Calculated properties

PBEsol+DMFT predicts that Ca₂Ni₆GaC (R-3m, No. 166) has a Sommerfeld coefficient γ of 8.92 mJ/(mol K²).
r2SCAN meta-GGA gives Hf3GaC (Cmcm) an isochoric heat capacity C_V at T = 50 K of 34.5 J/(mol K), an isochoric heat capacity C_V at T = 100 K of 73.0 J/(mol K), an isochoric heat capacity C_V at T = 200 K of 99.0 J/(mol K), an isochoric heat capacity C_V at T = 298 K of 110.0 J/(mol K), an isochoric heat capacity C_V at T = 600 K of 120.5 J/(mol K) and an isochoric heat capacity C_V at T = 1000 K of 123.0 J/(mol K).
PET-MAD, harmonic, at constant volume, on a structure that the potential relaxed and DFT didn't gives HfNb₂O₅ (P-1, No. 2) a harmonic heat capacity at 298 K by a learned potential of 159.2 J/(mol K).
PBEsol+DMFT predicts that the (100) face of FeCoSn₄ (I422, No. 97) (film 6.3 angstroms in thickness) has a Sommerfeld coefficient γ of 32.610 mJ/(mol K²).
r2SCAN+rVV10 predicts that Se₂S (P1, No. 1) has a phonon entropy S_ph(50 K) of 27.3 J/(mol K), a phonon entropy S_ph(100 K) of 55.2 J/(mol K), a phonon entropy S_ph(200 K) of 94.8 J/(mol K), a phonon entropy S_ph(298 K) of 121.5 J/(mol K), a phonon entropy S_ph(600 K) of 171.9 J/(mol K) and a phonon entropy S_ph(1000 K) of 209.4 J/(mol K).
r2SCAN+rVV10, quasi-harmonic to first order, at constant pressure, with the electrons' part, if any gives TiAsTe (Immm, No. 71) a r2SCAN-calculated heat capacity Cp at 300 K of 72.0 J/(mol K).
PBEsol+DMFT gives G-phase MnAl₁₂ (P = 20 GPa) a Sommerfeld coefficient γ of 6.21 mJ/(mol K²).
r2SCAN meta-GGA predicts that LaRhGa (P-62m, No. 189) has a convex hull distance ΔE_hull of 35 meV per atom, an atomisation energy per atom of 4.92 eV atom⁻¹, a density of states at the Fermi level of 0.88 per eV per atom, a γ_bare of 6.21 mJ/(mol K²) and a calculated density of 8.32 g/cm³.